Simulation summary

PBE run on TiWO4 in #7 finished: unit cell volume = 123.6 Å³, number of atoms in the cell = 12
PBEsol run on VMoN2 in #187 finished: unit cell volume = 36.30 Å³, number of formula units Z = 1
SevenNet-0 (machine-learned potential) run on Pb2H3Br in #164 (remark: doubtful: it relaxed to a cell whose proportions differ from the given one's by over 8%) finished: unit cell volume = 106.6 Å³, number of atoms in the cell = 6
r2SCAN+rVV10 run on RbCu2VTe4 in #40 finished: unit cell volume = 946.9 Å³, number of formula units Z = 4
MACE-MPA-0 (machine-learned potential) run on K3AuS2 in #155 finished: unit cell volume (hexagonal axes) = 740.9 Å³, number of formula units Z = 3
PBE0 run on Ba6SrTh(BO3)6 in #148 finished: unit cell volume (hexagonal axes) = 1477 Å³, number of atoms in the cell = 96
PBEsol run on YSc4AlN6 in P4mm finished: unit cell volume = 137.0 Å³, number of formula units Z = 1
r2SCAN+rVV10 run on GaAl4Sb5 in R3m finished: unit cell volume (hexagonal axes) = 871.2 Å³, number of formula units Z = 3
PET-MAD-S 1.6 (machine-learned potential) run on SiPd in I-4m2 finished: unit cell volume = 61.99 Å³, number of atoms in the cell = 4
r2SCAN+rVV10 run on 1T-ZrTe2 in P-3m1 finished: unit cell volume = 93.09 Å³, number of atoms in the cell = 3
r2SCAN+U run on Cr2VO5 in #15 finished: unit cell volume (Z = 20) = 1571 Å³
r2SCAN+rVV10 run on Ruddlesden-Popper strontium orthotitanate finished: unit cell volume (Z = 2) = 188.6 Å³
LDA run on Zn2TeS in #123 finished: unit cell volume = 76.36 Å³, number of formula units Z = 1
B3LYP run on BaMnO3 (barium manganite) in #186 finished: unit cell volume (10 atoms) = 141.4 Å³
PET-OMAD-S (machine-learned potential) run on Ga5AlSb6 in #156 finished: unit cell volume = 343.2 Å³, number of formula units Z = 1, volume per atom = 28.60 Å³
PBEsol run on Rb2InGaAs2O in Cm finished: unit cell volume (14 atoms) = 358.2 Å³
PBEsol+U run on half-Heusler ErAuSn in F-43m finished: unit cell volume = 287.3 Å³, number of formula units Z = 4
r2SCAN run on MgTe9 in #5 finished: unit cell volume (40 atoms) = 1391 Å³
PET-OMat-S (machine-learned potential) run on In4N3P in #156 finished: unit cell volume = 146.8 Å³, number of formula units Z = 1
LDA run on TaRuCoAl in #99 finished: unit cell volume = 53.28 Å³, number of atoms in the cell = 4
MACE-MPA-0 (machine-learned potential) run on TiNb2CN2 in #139 finished: unit cell volume = 127.9 Å³, number of atoms in the cell = 12
PBEsol run on YV2Al4 in I4/mmm finished: unit cell volume = 231.2 Å³, number of formula units Z = 2
PET-OMat-S (machine-learned potential) run on Ti3Pt3Sn2Si in #156 finished: unit cell volume (9 atoms) = 172.2 Å³
HSE06 run on Mg2LaYNi4Ga4 in #12 finished: unit cell volume = 419.3 Å³, number of atoms in the cell = 24